formula; symmetry; system; functional; remark; ΔHf [eV atom⁻¹]
FeBe intermetallic; Pm-3m; non-spin-polarized; r2SCAN; -; 0.3
Ag8Pb intermetallic; I4/mmm; -; LDA; -; 0.0
Ba2CdC3N6; C2/m; -; LDA; doubtful: it includes the strain energy of another functional's geometry; -0.6
LiLa2HO3; Immm; -; r2SCAN; -; -2.8
B2CSe; I-42d; -; SevenNet-l3i5 (machine-learned potential); -; 0.0
ordered Ta0.5Nb0.5N; Pm; 42% unlike-species pairs, Pm ordering; PBEsol; -; -1.4
Sr2Ga2GeO7; P2_1; -; r2SCAN; -; -2.5
ordered AlP0.6As0.4; C2; -; MACE-MPA-0 (machine-learned potential); -; -0.6
Ta2V3W intermetallic; R-3m; -; r2SCAN+D3(BJ)-ATM; -; -0.2
copper nickel fluoride CuNiF7; P-1; -; r2SCAN; -; -1.6
cobalt rhodium silicide Co3RhSi2; P2_1/m; -; r2SCAN; -; -0.4
Zn4SiO6; I-42d; -; HSE06; -; -1.9
RbIn(CO3)2; R-3; -; r2SCAN; -; -1.7
iron tantalum sulfide FeTa2S5; Cmcm; -; r2SCAN+rVV10; -; -1.0
rubidium tantalum sulfide RbTaS3; P2_1/m; -; r2SCAN+rVV10; -; -1.3
ScHOSe; P2_1/m; -; r2SCAN+D3(BJ); doubtful: it includes the strain energy of another functional's geometry; -2.0
TiRhPd2 intermetallic; P4/mmm; -; r2SCAN; -; -0.6
HfSi3C2Ge2; P-4m2; -; SevenNet-l3i5 (machine-learned potential); -; 0.0
ordered Sn0.25Ge0.75S2; P-4; -; LDA; doubtful: it includes the strain energy of another functional's geometry; -0.4
barium uranium vanadium oxide Ba3U2VO9; P-3m1; -; r2SCAN+U; -; -3.3
W2Ru7Co3 intermetallic; Pm; -; HSE06; doubtful: it includes the strain energy of another functional's geometry; 0.1
rubidium cadmium tin bromide RbCdSnBr6; P-31c; -; r2SCAN+rVV10; -; -1.1
Al3GaN2AsSb; Pmm2; -; PET-MAD-S 1.6 (machine-learned potential); -; -0.5
Nb3SeICl6; P3m1; -; r2SCAN+rVV10; -; -1.5